Computed values

CuAu5Al [Cmcm] was studied in DFT-r2SCAN, where its σ_abs/V for a small spherical nanoparticle in water at λ = 400–700 nm equals 20 μm²/μm³ and its σ_abs/V for a small spherical nanoparticle in water at λ = 700–1350 nm equals 3.5 μm²/μm³.
Within DFT-r2SCAN, Zr3Rh2Ag [P4/mmm] is found to have a σ_abs/V for a small spherical nanoparticle in water at λ = 400–700 nm of 23 μm²/μm³ and a σ_abs/V for a small spherical nanoparticle in water at λ = 700–1350 nm of 4.3 μm²/μm³.
intermetallic LaHfPd6 [No. 123] was studied in DFT-r2SCAN, where its σ_abs/V for a small spherical nanoparticle in water at λ = 400–700 nm equals 8.2 μm²/μm³ and its σ_abs/V for a small spherical nanoparticle in water at λ = 700–1350 nm equals 2.3 μm²/μm³.
Within DFT-r2SCAN, zirconium chromium arsenide (ZrCrAs) [No. 189] is found to have a σ_abs/V for a small spherical nanoparticle in water at λ = 400–700 nm of 13 μm²/μm³ and a σ_abs/V for a small spherical nanoparticle in water at λ = 700–1350 nm of 4.7 μm²/μm³.
Within DFT-r2SCAN, Sr2NiRuZn6 [R-3m] is found to have a σ_abs/V for a small spherical nanoparticle in water at λ = 400–700 nm of 20 μm²/μm³ and a σ_abs/V for a small spherical nanoparticle in water at λ = 700–1350 nm of 7.6 μm²/μm³.
Within DFT-r2SCAN, ScMgIrPd [P4mm] is found to have a σ_abs/V for a small spherical nanoparticle in water at λ = 400–700 nm of 23 μm²/μm³ and a σ_abs/V for a small spherical nanoparticle in water at λ = 700–1350 nm of 3.8 μm²/μm³.
Within r2SCAN+rVV10, La4PCl5 [No. 12] is found to have a σ_abs/V for a small spherical nanoparticle in water at λ = 400–700 nm of 24 μm²/μm³ and a σ_abs/V for a small spherical nanoparticle in water at λ = 700–1350 nm of 14 μm²/μm³.
Within DFT-r2SCAN, platinum indium arsenide (Pt7InAs2) [No. 139] is found to have a σ_abs/V for a small spherical nanoparticle in water at λ = 400–700 nm of 15 μm²/μm³ and a σ_abs/V for a small spherical nanoparticle in water at λ = 700–1350 nm of 3.9 μm²/μm³.
LaY3Al8 [R3m] was studied in DFT-r2SCAN, where its σ_abs/V for a small spherical nanoparticle in water at λ = 400–700 nm equals 13 μm²/μm³ and its σ_abs/V for a small spherical nanoparticle in water at λ = 700–1350 nm equals 3.8 μm²/μm³.
Within DFT-r2SCAN, MgNi2Ga [P4/mmm] is found to have a σ_abs/V for a small spherical nanoparticle in water at λ = 400–700 nm of 22 μm²/μm³ and a σ_abs/V for a small spherical nanoparticle in water at λ = 700–1350 nm of 8.1 μm²/μm³.
magnesium manganese tantalum nitride (Mg4MnTa3N8) [No. 166] was studied in DFT-r2SCAN, where its σ_abs/V for a small spherical nanoparticle in water at λ = 400–700 nm equals 7.2 μm²/μm³ and its σ_abs/V for a small spherical nanoparticle in water at λ = 700–1350 nm equals 16 μm²/μm³.
Within r2SCAN+U, barium iron oxide (Ba3Fe2O7) [No. 139] is found to have a σ_abs/V for a small spherical nanoparticle in water at λ = 400–700 nm of 15 μm²/μm³ and a σ_abs/V for a small spherical nanoparticle in water at λ = 700–1350 nm of 14 μm²/μm³.
Within r2SCAN+rVV10, 1T-niobium disulfide is found to have a σ_abs/V for a small spherical nanoparticle in water at λ = 400–700 nm of 22 μm²/μm³ and a σ_abs/V for a small spherical nanoparticle in water at λ = 700–1350 nm of 7.7 μm²/μm³.
Within r2SCAN+rVV10, potassium thallium telluride (KTlTe5) [No. 8] is found to have a σ_abs/V for a small spherical nanoparticle in water at λ = 400–700 nm of 15 μm²/μm³ and a σ_abs/V for a small spherical nanoparticle in water at λ = 700–1350 nm of 3.0 μm²/μm³.
ordered MnFe2Ge0.5Si0.5 [No. 115] was studied in DFT-r2SCAN, where its σ_abs/V for a small spherical nanoparticle in water at λ = 400–700 nm equals 15 μm²/μm³ and its σ_abs/V for a small spherical nanoparticle in water at λ = 700–1350 nm equals 6.0 μm²/μm³.
Within DFT-r2SCAN, ordered CaMg0.5Zn1.5 [No. 166] is found to have a σ_abs/V for a small spherical nanoparticle in water at λ = 400–700 nm of 31 μm²/μm³ and a σ_abs/V for a small spherical nanoparticle in water at λ = 700–1350 nm of 3.1 μm²/μm³.